Calculated properties

Cu4I3Br (space group P-43m) by PBEsol → volume of the conventional unit cell 199.9 Å³, number of formula units Z 1, volume per atom 24.99 Å³
FePb3S4 (space group Cmmm) by PBEsol → volume of the conventional unit cell 362.0 Å³, number of formula units Z 2